Simulation summary

Compound, Symmetry, Functional, Cell volume (hexagonal axes) [Å³], Number of formula units Z
rhombohedral YLiS2, R-3m, SCAN, 242.3, 3